Computed values

compound & space group & system & method & remark & result \\
\hline
CsCl-type MgPd & Pm$\bar{3}$m, No. 221 & - & r²SCAN, harmonic & - & r2SCAN-calculated lowest optical vibrational frequency at Γ (minus sign for imaginary modes) 243 cm⁻¹; r2SCAN maximum zone-center phonon frequency without the nonanalytic correction 243 cm⁻¹; softest cell-doubling zone-boundary phonon in r2SCAN (imaginary frequencies given as negative) 80 cm⁻¹; largest imaginary phonon frequency (r2SCAN, given as negative, 0 if none) 0 cm⁻¹; highest phonon frequency calculated with r2SCAN 315 cm⁻¹; average phonon frequency ⟨ω⟩ calculated with r2SCAN 181 cm⁻¹ \\
barium cadmium telluride Ba$_2$CdTe$_3$ & Pnma, No. 62 & - & r²SCAN+rVV10 & - & electron band mass 0.44 m0 \\
intermetallic Sc$_{11}$Fe$_4$ & Fm$\bar{3}$m, No. 225 & - & DFT (r2SCAN) & - & formation energy from the elements 0.03 eV per atom \\
La5O2NS4 & C2/m & at 600 K & DFT (r2SCAN) & - & frequency ω at which the normalized cumulative κ$_L$ reaches 50% 46 cm⁻¹; frequency ω at which the normalized cumulative κ$_L$ reaches 90% 117 cm⁻¹ \\
scandium hafnium titanium nitride Sc$_3$Hf$_2$TiN$_6$ & C2/m, No. 12 & - & DFT (r2SCAN) & - & ρλ along the worst axis 15.9 ×10⁻¹⁶ Ω m² \\
intermetallic PtCu$_2$ & Fm$\bar{3}$m, No. 225 & in the PtAl$_2$ lattice & DFT-PBEsol & - & softest optical mode frequency at q = 0 (negative if unstable) 138.2 cm⁻¹ \\
intermetallic Ni$_5$Rh$_2$Pt$_5$ & C2/m, No. 12 & - & DFT (r2SCAN) & - & size of the spin moment per nickel atom with spin-orbit interaction included 0.94 Bohr magnetons; size of the spin moment per rhodium atom with spin-orbit interaction included 0.94 Bohr magnetons; size of the spin moment per platinum atom with spin-orbit interaction included 0.39 Bohr magnetons; net spin moment with SOC 8.07 μB per formula unit \\
Ca2Rh3Al9 & C2/c & - & DFT (r2SCAN) & - & PDOS(E$_F$) of calcium 3d orbitals per eV per atom of Ca 0.45; PDOS(E$_F$) of rhodium 4d orbitals per eV per atom of Rh 0.32; PDOS(E$_F$) of aluminum 3p orbitals per eV per atom of Al 0.30 \\
intermetallic Ba$_2$Mg$_3$Zn & R$\bar{3}$m, No. 166 & - & DFT (r2SCAN) & - & lightness (L*) 83; a* (CIELAB colour) 0.00; CIELAB yellow-blue coordinate b* 11; colour coordinate C* (CIELAB) 11 \\
barium tantalum oxide Ba$_2$Ta$_{15}$O$_{32}$ & R$\bar{3}$, No. 148 & - & DFT (r2SCAN) & without LO-TO splitting & highest Γ-point phonon frequency 886 cm⁻¹ \\
OsO2 on SiGe(001) & - & - & r²SCAN with HSE06 band edges & this method failed its lab check & φ$_{Bn}$ 0.74 eV; φ$_{Bp}$ 0.29 eV \\
palladium copper antimonide Pd$_8$CuSb$_2$ & Immm, No. 71 & - & DFT (r2SCAN) & - & DOS at E$_F$ with SOC 0.32 per eV per atom \\
wurtzite AlN & - & complex of a C-on-N substitution and a C-on-N substitution & DFT (r2SCAN) & - & lowest obtained energy ΔE$_{min}$ at 4.37 Å defect spacing and charge -2, measured from the closest-pair configuration -0.24 eV \\
CrRuFe2P4 & Pm & - & hybrid DFT (HSE06) & - & electronic DOS in a window of about ±0.2 eV centered on the Fermi energy 0.218 states/eV per atom; spin polarization near the Fermi level 5.21 %; maximum local spin moment 2.449 Bohr magnetons \\
neodymium boride NdB$_4$ & P4/mbm, No. 127 & - & DFT (r2SCAN) & - & Nd c-axis RMS displacement at 298 K 0.060 angstrom; rms displacement of Nd perpendicular to c at 298 K 0.055 angstrom; B c-axis RMS displacement at 298 K 0.063 angstrom; rms displacement of B perpendicular to c at 298 K 0.060 angstrom \\
yttrium iron carbide Y$_2$Fe$_{17}$C$_3$ & R$\bar{3}$m, No. 166 & pair of Fe_Y and Y_Fe antisite defects, charge: 0 & DFT (r2SCAN) & - & ΔE for site exchange of a nearby atom pair 3.95 eV \\
intermetallic ScAgZn$_6$ & P$\bar{6}$m2, No. 187 & - & DFT (r2SCAN) & - & average volume per atom 15.6 Å³ per atom \\
lutetium boride LuB$_4$ & P4/mbm, No. 127 & - & DFT (r2SCAN) & - & interband imaginary permittivity ε″ at 0.5 eV 49; interband imaginary permittivity ε″ at 0.75 eV 45; interband imaginary permittivity ε″ at 1 eV 27; interband imaginary permittivity ε″ at 1.25 eV 16; interband imaginary permittivity ε″ at 1.5 eV 10; interband imaginary permittivity ε″ at 2 eV 7.0 \\
lithium holmium zirconium sulfide Li$_3$Ho$_3$ZrS$_8$ & R$\bar{3}$m, No. 166 & - & DFT (r2SCAN) & - & Ho 5d orbital occupancy per atom 1.8; Zr 4d orbital occupancy per atom 2.5; S 3p orbital occupancy per atom 4.8; mean energy of the filled sulfur 3p states measured from the valence band edge -1.90 eV \\
francium zinc vanadium fluoride FrZnVF$_6$ & Imma, No. 74 & - & r²SCAN+U & - & computed smallest direct band-gap energy E$_g$,dir 1.93 eV; computed energy gap including spin-orbit interaction 1.90 eV \\
intermetallic Ru$_2$Co$_2$Ag & I4mm, No. 107 & - & PET-OMat-S (machine-learned potential) & - & elastic stiffness coefficient c$_{44}$ 97.99 GPa; ν$_H$ 0.288; polycrystalline longitudinal sound velocity 5.149 km/s; isotropic aggregate V$_S$ 2.809 km/s; Debye temperature Θ$_D$ from the average sound velocity 393.5 K \\
intermetallic HfTiRh$_2$ & P4/mmm, No. 123 & - & DFT (r2SCAN) & - & mean net atomic charge of Hf from Bader analysis 1.60 e; mean net atomic charge of Ti from Bader analysis 1.42 e; mean net atomic charge of Rh from Bader analysis -1.51 e \\
Ba$_3$In$_2$(PO$_4$)$_4$ & P2$_1$/c, No. 14 & free holes & HSE06 + spin-orbit coupling & The holes are so heavy that they may hop rather than move in bands, which the calculation assumes & Seebeck coefficient α for a doping density of 1e+18/cm³ at 600 K 781 μV K⁻¹; Seebeck coefficient α for a doping density of 1e+19/cm³ at 600 K 582 μV K⁻¹; Seebeck coefficient α for a doping density of 1e+20/cm³ at 600 K 384 μV K⁻¹; Seebeck coefficient α for a doping density of 1e+21/cm³ at 600 K 186 μV K⁻¹ \\
CuCoAs$_2$O$_7$ & P1, No. 1 & - & r²SCAN+U and HSE06 & - & ε(0) 10.9 \\
niobium gallium carbide Nb$_3$GaC & Cmcm, No. 63 & - & r²SCAN with the coupling to phonons & - & electronic heat capacity coefficient calculated with r2SCAN, after any correction for spin-orbit interaction 8.18 mJ/(mol K²) \\
intermetallic MgRh$_3$ & Imm2, No. 44 & - & DFT (r2SCAN) & - & EFG V$_{zz}$ (Mg) 1.36 ×10²¹ V/m²; asymmetry parameter of the electric field gradient at Mg 0.34; absolute value of the nuclear quadrupole coupling constant of magnesium 6.53 MHz; highest ν$_{NQR}$(Mg) 1.92 MHz \\
hafnium gallium aluminum carbide Hf$_4$GaAlC$_2$ & P$\bar{6}$m2, No. 187 & - & DFT (r2SCAN) & - & Hf 5d orbital occupancy per atom 2.9; centre of gravity of the occupied Hf 5d states with respect to the Fermi energy -2.72 eV; Ga 4s orbital occupancy per atom 1.2; centre of gravity of the occupied Ga 4s states with respect to the Fermi energy -5.89 eV; Ga 4p orbital occupancy per atom 2.2; centre of gravity of the occupied Ga 4p states with respect to the Fermi energy -2.19 eV \\
intermetallic PtCu$_2$Al & I$\bar{4}$m2, No. 119 & in the PtNi$_2$Al lattice & DFT (LDA) & - & computed electronic band gap 0.00 eV \\
Sb$_2$Se & P2$_1$/m, No. 11 & - & r²SCAN+rVV10 & - & interband imaginary permittivity ε″ at 0.5 eV 11; interband imaginary permittivity ε″ at 0.75 eV 17; interband imaginary permittivity ε″ at 1 eV 18; interband imaginary permittivity ε″ at 1.25 eV 19; interband imaginary permittivity ε″ at 1.5 eV 22; interband imaginary permittivity ε″ at 2 eV 23 \\
intermetallic FeCoPd$_4$ & P4/mmm, No. 123 & - & DFT (r2SCAN) & - & interband imaginary permittivity ε″ at 0.5 eV 59; interband imaginary permittivity ε″ at 0.75 eV 37; interband imaginary permittivity ε″ at 1 eV 31; interband imaginary permittivity ε″ at 1.25 eV 32; interband imaginary permittivity ε″ at 1.5 eV 26; interband imaginary permittivity ε″ at 2 eV 22 \\
barium zinc manganese selenide BaZnMnSe$_3$ & Cmcm, No. 63 & - & r²SCAN+rVV10 & - & splitting between the top valence band and the next same-spin band 0.00 eV \\
titanium tin nitride Ti$_3$SnN & Cmcm, No. 63 & - & DFT (r2SCAN) & - & intrinsic resistivity at 300 K 51.9 μΩ cm \\